Calculated properties

When Sc4TiCu5 (P4/mmm) is calculated with r²SCAN, the closest Ti–Cu contact distance is 2.67 Å and the closest Sc–Cu contact distance is 2.79 Å.
When Dy6NiCl10 (P-1) is calculated with r²SCAN+rVV10, the closest Dy–Ni contact distance is 2.56 Å and the closest Dy–Cl contact distance is 2.65 Å.
We ran r²SCAN on Mg2Pd3Au2 (C2/m) and found that its nearest-neighbour Pd–Pd distance is 2.74 Å, its closest Mg–Pd contact distance is 2.75 Å and its closest Mg–Au contact distance is 2.76 Å.
When VCrAl (I4mm) is calculated with r²SCAN, the closest V–Cr contact distance is 2.52 Å and the closest Cr–Al contact distance is 2.68 Å.
When Na2AgPaSe4 (P2/m) is calculated with r²SCAN+rVV10, the closest Pa–Se contact distance is 2.70 Å, the closest Ag–Se contact distance is 2.82 Å and the closest Na–Se contact distance is 2.89 Å.
When Ba4Lu6O13 (Iba2) is calculated with r²SCAN, the closest Lu–O contact distance is 2.05 Å and the closest Ba–O contact distance is 2.66 Å.
When CsAgPuCl5 (C2/c) is calculated with r²SCAN+rVV10, the closest Ag–Cl contact distance is 2.58 Å, the closest Pu–Cl contact distance is 2.70 Å and the closest Cs–Cl contact distance is 3.39 Å.
When ordered CuAlTe1.5S0.5 (C2) is calculated with r²SCAN+rVV10, the closest Cu–S contact distance is 2.29 Å, the closest Al–S contact distance is 2.30 Å and the closest Cu–Te contact distance is 2.56 Å.
When Co5PtAl6 (Cmmm) is calculated with r²SCAN, the closest Co–Al contact distance is 2.43 Å and the closest Pt–Al contact distance is 2.54 Å.
When CuPdF4 (Pc) is calculated with r²SCAN, the closest Cu–F contact distance is 1.87 Å and the closest Pd–F contact distance is 2.15 Å.
When Ba6PtS5 (C2/m) is calculated with r²SCAN+rVV10, the closest Ba–Pt contact distance is 3.19 Å and the closest Ba–S contact distance is 3.19 Å.
When Ba6P2TeBr3 (C2/m) is calculated with r²SCAN+rVV10, the closest Ba–P contact distance is 3.13 Å, the closest Ba–Br contact distance is 3.34 Å and the closest Ba–Te contact distance is 3.37 Å.
When K2LiAsI6 (R-3) is calculated with r²SCAN+rVV10, the closest As–I contact distance is 2.87 Å, the closest Li–I contact distance is 2.97 Å and the closest K–I contact distance is 3.45 Å.
When KNa3FeH6 (R-3m) is calculated with r²SCAN, the closest Fe–H contact distance is 1.65 Å, the closest Na–H contact distance is 2.24 Å and the closest K–H contact distance is 2.79 Å.
When C18H48GeSi3Sn (R3) is calculated with r²SCAN+rVV10, the closest C–H contact distance is 1.09 Å, the closest Si–C contact distance is 1.88 Å, the closest Sn–C contact distance is 2.19 Å and the closest Ge–Si contact distance is 2.38 Å.
We ran r²SCAN on Sr8RhGa2 (C2/m) and found that its closest Sr–Rh contact distance is 3.12 Å and its closest Sr–Ga contact distance is 3.23 Å.
When TlIBr (I4/mmm) is calculated with r²SCAN+rVV10, the nearest-neighbour I–I distance is 2.78 Å, the closest I–Br contact distance is 3.15 Å and the closest Tl–Br contact distance is 3.24 Å.
We ran r²SCAN on CaNpO4 (C2/m) and found that its closest Np–O contact distance is 1.95 Å and its closest Ca–O contact distance is 2.38 Å.
When BaMn4O8 (I4/m) is calculated with r²SCAN+U, the closest Mn–O contact distance is 1.86 Å and the closest Ba–O contact distance is 2.83 Å.
We ran r²SCAN on Mg2Pd3Zn6 (P-1) and found that its nearest-neighbour Zn–Zn distance is 2.57 Å, its closest Pd–Zn contact distance is 2.60 Å and its closest Mg–Zn contact distance is 2.68 Å.
We ran r²SCAN on Sc6O2N (R-3) and found that its closest Sc–N contact distance is 2.21 Å and its closest Sc–O contact distance is 2.23 Å.
When Sc3Pd2Zn (P4/mmm) is calculated with r²SCAN, the closest Sc–Pd contact distance is 2.85 Å and the closest Sc–Zn contact distance is 2.88 Å.
When SrY4Al5 (P4/mmm) is calculated with r²SCAN, the closest Y–Al contact distance is 3.10 Å and the closest Sr–Al contact distance is 3.39 Å.
When Ca3Ni3Zn8 (Immm) is calculated with r²SCAN, the closest Ni–Zn contact distance is 2.42 Å, the closest Ca–Ni contact distance is 2.90 Å and the closest Ca–Zn contact distance is 2.97 Å.
We ran r²SCAN on Ti4O (Pmmm) and found that its closest Ti–O contact distance is 2.04 Å and its nearest-neighbour Ti–Ti distance is 2.55 Å.
When BaCu2Ga3 (Cmcm) is calculated with r²SCAN, the closest Cu–Ga contact distance is 2.49 Å and the closest Ba–Ga contact distance is 3.37 Å.
When ordered Na0.5Li0.5AlTe2 (I-4) is calculated with r²SCAN+rVV10, the closest Al–Te contact distance is 2.61 Å, the closest Li–Te contact distance is 2.85 Å and the closest Na–Te contact distance is 3.01 Å.
When Na5YMo4O16 (I41/a) is calculated with r²SCAN, the closest Mo–O contact distance is 1.74 Å, the closest Na–O contact distance is 2.30 Å and the closest Y–O contact distance is 2.36 Å.
When Ba6MgIn (I4/mmm) is calculated with r²SCAN, the closest Ba–In contact distance is 3.70 Å, the closest Ba–Mg contact distance is 3.70 Å and the nearest-neighbour Ba–Ba distance is 4.27 Å.
We ran r²SCAN+rVV10 on K4AgAuP2 (C2/m) and found that its closest Au–P contact distance is 2.41 Å, its closest Ag–P contact distance is 2.44 Å and its closest K–P contact distance is 3.30 Å.
When EuZnSn (Pnma) is calculated with r²SCAN, the closest Zn–Sn contact distance is 2.76 Å and the closest Eu–Zn contact distance is 3.19 Å.
When SrZnBiSb (I4/mmm) is calculated with r²SCAN+rVV10, the closest Zn–Sb contact distance is 2.77 Å, the nearest-neighbour Bi–Bi distance is 3.17 Å and the closest Sr–Sb contact distance is 3.43 Å.